Task: estimate the DFT (r2SCAN) result for ScIr4ZnGa2 (P4/mmm).
Answer: reflectance (450 nm) 52 %, reflectance (550 nm) 47 %, reflectance (633 nm) 44 % and reflectance (650 nm) 44 %

Q: What does DFT (r2SCAN) give for SrPdCuAl5 (Imm2)?
A: The elastic constant (C11) is 155 GPa, the elastic constant (C12) is 56.7 GPa, the elastic constant (C13) is 34.3 GPa, the elastic constant (C22) is 166 GPa, the elastic constant (C23) is 49.8 GPa and the elastic constant (C33) is 153 GPa.

Task: estimate the r2SCAN+U with independent particles and r2SCAN+U's gap result for Ca2La2TaNbV2O12 (Pc) (gap: own, wavelength: 589, thickness: 30).
Answer: spread of the onset of absorption between polarisations 0.05 eV, absorption coefficient at 589 nm 12.09 per μm, limiting solar efficiency of a film 30 nm thick 13.3 % and electronic permittivity by independent particles 6.52

Q: What does DFT (r2SCAN) give for the (101) facet of calcium-ferrite-type CaGa2O4 (Pnma) (top layer O (out of GaO), then O, Ga (out of GaO) and Ca, from the bulk band edges)?
A: The surface ionization energy is 7.7 eV.

Task: estimate the r2SCAN and HSE06 result for K3Gd(BH4)6 (P21/c).
Answer: highest polar longitudinal frequency 2502 cm-1

Q: What does DFT (r2SCAN) give for Pd8AuP2 (C2/m)?
A: The resistivity times mean free path along worst axis is 17.4 ×10⁻¹⁶ Ω m².

Q: What does DFT (r2SCAN) give for BaSr2PtO6 (P21/c)?
A: The magnetisation is 0.15 T and the spin polarisation at Fermi level is -100 %.

Q: What does DFT (r2SCAN) give for CaMgAgAu (F-43m)?
A: The bulk modulus is 60 GPa.

Q: What does r2SCAN+U give for BaMo2O2(P2O7)2 (P21/c)?
A: The quadrupole coupling size (Mo) is 1.54 MHz and the highest NQR line (Mo) is 0.442 MHz.

Task: estimate the vdW-DF result for W2P3 (P-6m2).
Answer: lowest optical phonon at the zone centre (negative if imaginary) 104.8 cm⁻¹

Task: estimate the DD-RSH-CAM result for Hf on the Ge site in rhombohedral GeTe (remark: further charges may be stable).
Answer: transition level above valence band (+2/+1) 0.56 eV, transition level below conduction band (+2/+1) 0.00 eV, transition level above valence band (+1/0) 0.56 eV and transition level below conduction band (+1/0) 0.00 eV

Q: What does r2SCAN shifted to the HSE06 gap give for Yb2Sn2O7 (Fd-3m)?
A: The onset of direct absorption at 10 per μm is 4.67 eV, the direct absorption at 589 nm is 0.00 per μm and the efficiency of an ideal solar cell 0.5 μm thick by direct absorption is 0.0 %.